First-principles data

La2ScLuO6 (Pm, no. 6); GGA-PBEsol; unit cell volume: 160.3 Å³; number of formula units Z: 1
NaZr2N3 (Immm, no. 71); r²SCAN; unit cell volume: 147.6 Å³; number of atoms in the cell: 12
ScInAuAl (Pmmm, no. 47); PET-MAD-S 1.6 (machine-learned potential); unit cell volume: 75.71 Å³; number of formula units Z: 1
PbGe2F6 (C2/m, no. 12); LDA; unit cell volume (18 atoms): 279.5 Å³